Simulation summary

Calculations on RbInSnF6 [P312] with r²SCAN shifted to the HSE06 gap yield a long-wavelength index of refraction of 1.55, an ion-clamped dielectric constant of 2.39, a 589 nm refractive index of 1.57, a static electronic birefringence of 0.042, a refractive-index anisotropy at 589 nm of 0.044 and an Abbe number of 26.
Calculations on Ra2PoF2 [I4/mmm] with r²SCAN shifted to the HSE06 gap+SOC yield a long-wavelength index of refraction of 2.22, an ion-clamped dielectric constant of 4.94, a 589 nm refractive index of 2.47, a static electronic birefringence of 0.118, a refractive-index anisotropy at 589 nm of 0.268 and a direct absorption onset at α = 1 μm⁻¹ of 2.05 eV.
Calculations on BaAl2Si2O8 [C2/c] with r²SCAN shifted to the HSE06 gap yield a long-wavelength index of refraction of 1.58, an ion-clamped dielectric constant of 2.48, a 589 nm refractive index of 1.59, a static electronic birefringence of 0.014, a refractive-index anisotropy at 589 nm of 0.014 and an Abbe number of 73. When it is measured, the refractive index is 1.59 (celsian, at 589 nm, mean over optical directions) and the size of the birefringence is 0.01 (celsian, at 589 nm).
With r²SCAN+U shifted to the HSE06 gap, we obtain for CoMnCr2O6 [R3] a long-wavelength index of refraction of 2.49, an ion-clamped dielectric constant of 6.22, a 589 nm refractive index of 2.75, a static electronic birefringence of 0.010, a refractive-index anisotropy at 589 nm of 0.017 and a direct absorption onset at α = 1 μm⁻¹ of 2.64 eV.